Calculated properties

r2SCAN+rVV10 predicts that Sr3LaTe4 in Cmmm has a daylight through a 10 nm film of 90 %, a width of hyperbolic range of 0.00 eV and a mean interband ε2 from 800 to 2500 nm of 1.1.
DFT (r2SCAN) predicts that Sr3Mg2Ag4 in C2/m has a daylight through a 10 nm film of 47 %, a width of hyperbolic range of 0.00 eV and a mean interband ε2 from 800 to 2500 nm of 33.